Simulation summary

ordered Li2MgGa0.5Al0.5 [P-4m2] | DFT-r2SCAN | resistivity at 300 K of a square wire 8 nm wide in r2SCAN 22.8 μΩ cm | product of density and phonon-limited resistivity at 300 K 18.4 μΩ cm g/cm³
r-TiAl2 | DFT-r2SCAN | resistivity at 300 K of a square wire 8 nm wide in r2SCAN 32.4 μΩ cm
SmNiH4 [Cmcm] | DFT-r2SCAN | resistivity at 300 K of a square wire 8 nm wide in r2SCAN 52.8 μΩ cm